| Formula | Symmetry | System | Method | Remark | Result |
|---|---|---|---|---|---|
| wurtzite BeTe | - | for T = 600 K | r2SCAN meta-GGA | - | median free path (heat carriers) 68 nm; median speed (heat carriers) 2.2 km/s; median lifetime (heat carriers) 33 ps |
| Cu₂ZnSiTe₂Se₂ | C2, no. 5 | - | r2SCAN meta-GGA | - | nearest neighbours (Si–Se) 2.33 Å; nearest neighbours (Cu–Se) 2.41 Å; nearest neighbours (Zn–Se) 2.50 Å; nearest neighbours (Si–Te) 2.54 Å |
| Y₅PAs₄ | Immm, no. 71 | biaxially strained by +1.6% in the (001) plane | PET-OMat-S (machine-learned potential) | - | volume 24.9 Å³/atom |
| KNa2Sb | R3m | - | r2SCAN meta-GGA | - | mean electron mass 0.14 m_e |
| Sr3Co4Si4 | I-43m | - | r2SCAN meta-GGA | - | log moment slope with log volume 7.16; hydrostatic bulk modulus 71.9 GPa |
| Ni₆Zn₂N | P4/mmm, no. 123 | - | r2SCAN meta-GGA | - | bulk modulus 199 GPa |
| C5H2F2N2O3 | P21/c | - | r²SCAN + spin-orbit coupling | - | valence spin splitting 0.00 meV; valence spin splitting coefficient α 0.00 eV Å; conduction spin splitting 0.00 meV; conduction spin splitting coefficient α 0.00 eV Å |
| Fr2Al2Sb2O7 | P-3m1 | - | r2SCAN meta-GGA | - | nearest neighbours (Al–O) 1.71 Å; nearest neighbours (Sb–O) 1.96 Å; nearest neighbours (Fr–O) 3.16 Å |
| MgZrBi | P4/nmm | - | r2SCAN meta-GGA | - | bulk modulus 67 GPa |
| P₂Te₂O₉ | Cc, no. 9 | O vacancy (VO), Wyckoff site 4a, (x, y, z) = (0.07, 0.09, 0.17), atomic chemical potentials minimizing the defect formation energy | r²SCAN with HSE06 band edges | - | formation energy with Fermi level in mid gap 1.81 eV |
| Pnnm RuAs₂(001) grown on P4₂/nmc HfO₂(101) | - | - | r²SCAN+rVV10 with HSE06 band edges | - | valence offset (film less substrate) 3.81 eV; conduction offset (film less substrate) -1.49 eV |
| Mg₃BiN | Pm3̄m, no. 221 | - | r²SCAN + spin-orbit coupling | The undoped crystal's own electrons and holes change the coefficient by 10 μV/K or more up to 10¹⁸ per cm³ at 900 K, and the second set's often at heavier doping and lower temperature too. Those values hang on the gap, and on giving electrons and holes the same relaxation time. r2SCAN usually makes a gap too narrow. HSE06 gives these bands a gap of 0.80 eV | undoped Seebeck coefficient (600 K) -68 μV/K; undoped Seebeck coefficient (900 K) -87 μV/K |
| MnGa2 | P-1 | - | r2SCAN meta-GGA | - | largest atomic moment 3.47 μB; magnetisation 0.00 T; size of the spin polarisation at Fermi level 0.00 %; lead of parallel spins over the best other order -178 meV per magnetic atom |
| GaAlO2 | R-3m | - | r2SCAN meta-GGA | - | calculated band gap 0.00 eV |
| GaSb | - | Ni migration by the interstitial mechanism, zinc-blende, charge 0 | HSE06 hybrid DFT | - | migration barrier (in all three dimensions) 0.45 eV |
| P42/nmc HfO2(001) on R-3m CdCN2(01-12), fit 2 | - | - | r²SCAN+rVV10 | - | work of separation 0.988 J/m²; shortest distance across 2.20 Å; interface dipole 1.13 eV |
| BaAuGe | P213 | - | r2SCAN meta-GGA | - | mean Bader basin volume (Ba) 28.6 Å³; mean Bader basin volume (Au) 30.9 Å³; mean Bader basin volume (Ge) 24.1 Å³ |
| AgZn₂InTe₄ | I4̄2m, no. 121 | - | r²SCAN+rVV10 | - | volume 30.7 Å³/atom |
| C₁₂H₉CdN₃O₄ | P1̄, no. 2 | - | r²SCAN+rVV10 | - | field gradient Vzz (Cd) 12.0 ×10²¹ V/m²; field gradient's asymmetry (Cd) 0.51 |
| HfTi₂N | Cmmm, no. 65 | Si at the Ti position (SiTi), on 1 of 18 sublattice sites | HSE06 hybrid DFT | - | density of states within about 0.4 eV of the Fermi level 0.364 states/eV per atom |
| Rb₂SnTe₂S | P1̄, no. 2 | - | r²SCAN+rVV10 | - | calculated least direct gap 1.99 eV; calculated band gap with spin-orbit coupling 1.79 eV |
| Pb₂O₃ | P2₁/c, no. 14 | F at the O position (FO), Wyck. 4e, frac. coords [0.37, 0.13, 0.76] | r²SCAN with HSE06 band edges | further charges may be stable | transition level above valence band (+1/-1) 1.50 eV; transition level below conduction band (+1/-1) 0.49 eV |
| AgMg₂AlS₄ | I4̄2m, no. 121 | - | r2SCAN meta-GGA | signs depend on the cell's orientation | second-harmonic coefficient (d14) -1.54 pm/V |
| Pd₅Zn | C2/m, no. 12 | - | r2SCAN meta-GGA | - | permittivity at 633 nm (ε1) -13; permittivity at 633 nm (ε2) 18 |